DFT results

ordered Si0.5Sn0.5 (space group P6_3mc), +3% isotropic strain within the (0001) plane by PET-OMAD-S (machine-learned potential) => volume per atom 28.1 A^3/atom
Li2HgSiS2Se2 (space group Fmm2) by HSE06 => volume per atom 22.3 A^3/atom